{"formula": "hexagonal YHSe", "sg": "P6̄2m, #189", "xc": "PBE", "total spin moment [μB per formula unit]": 0.00}
{"formula": "S3O8", "sg": "P1", "xc": "r²SCAN", "total spin moment [μB per formula unit]": 0.00}
{"formula": "hexagonal CoNb₂N₃", "sg": "P6₃/mcm, #193", "xc": "r²SCAN", "net moment [μB/formula unit]": 0.00}
{"formula": "tetragonal Nb₅As₄", "sg": "I4/m, #87", "xc": "r²SCAN", "net magnetic moment per formula unit [μB]": 0.00}
{"formula": "orthorhombic Pd₃AuO₄", "sg": "Cmmm, #65", "xc": "r²SCAN", "magnetic moment [μB/formula unit]": 0.00}
{"formula": "cubic La₃Y", "sg": "Pm3̄m, #221", "xc": "PBE", "total magnetic moment per formula unit [μB]": 0.00}
{"formula": "monoclinic CaCu₂V₂O₈", "sg": "P2₁/c, #14", "xc": "r2SCAN+U", "total spin moment per formula unit [μB]": 0.00}
{"formula": "BaLaO", "sg": "P4/nmm", "xc": "PBEsol", "total magnetic moment [μB/formula unit]": 0.00}
{"formula": "trigonal KAg₃Mn(CN)₆", "sg": "P312, #149", "xc": "r²SCAN", "net moment [μB/formula unit]": 0.00}
{"formula": "cubic Cr₂Be₃Si", "sg": "P4₃32, #212", "xc": "r²SCAN", "magnetic moment [μB/formula unit]": 0.00}
{"formula": "tetragonal Zn₂SiTe₄", "sg": "I4̄, #82", "xc": "r2SCAN+rVV10", "total spin moment [μB per formula unit]": 0.00}
{"formula": "monoclinic BaCaCoN₂", "sg": "C2/m, #12", "xc": "r²SCAN", "magnetic moment per formula unit [μB]": 0.00}
{"formula": "Mn3CrCoGe3", "sg": "P6322", "xc": "PBEsol", "remark": "another spin order may be lower", "total magnetic moment [μB/formula unit]": 10.76}
{"formula": "full-Heusler Ru₂MnGe", "xc": "r2SCAN0", "remark": "in its own antiferromagnetic order", "net magnetic moment [μB/formula unit]": 0.00}
{"formula": "tetragonal HfTa₂Mn₃", "sg": "P4/mmm, #123", "xc": "PBEsol", "net magnetic moment [μB/formula unit]": 0.27}
{"formula": "tetragonal RaMn₂As₂", "sg": "I4/mmm, #139", "xc": "r²SCAN", "net moment per formula unit [μB]": 0.00}